Calculations on Mg₂CoMoO₆ in R3 with r2SCAN+U yield a largest local moment of 2.58 Bohr magnetons and an energy gain of the FM state over the most stable alternative spin configuration of -5 meV per magnetic atom.
With r2SCAN+rVV10, we obtain for Fr₆PtS₂ in P-3m1 a magnetic moment of 0.0 μB per atom.